MnCoSi4 (Cmce) (gap: HSE06) was studied in Meep, on r2SCAN with the gap of HSE06, where its mask's difference in best focus between two pitches equals 5.4 nm and its contrast of the mask's dense lines equals 94.7 %.

Within Meep, on r2SCAN+rVV10, chalcopyrite MgSnSb2 (gap: own) is found to have a mask's difference in best focus between two pitches of 14.2 nm and a contrast of the mask's dense lines of 92.3 %.

Within Meep, on r2SCAN+D4 with the gap of HSE06, Li2Ag4Te3 (P-3m1) (gap: HSE06) is found to have a mask's difference in best focus between two pitches of 9.9 nm and a contrast of the mask's dense lines of 92.9 %.

Pt6AlSn (Fm-3m, cubic) (gap: HSE06) was studied in Meep, on r2SCAN, where its mask's difference in best focus between two pitches equals 5.7 nm and its contrast of the mask's dense lines equals 98.2 %.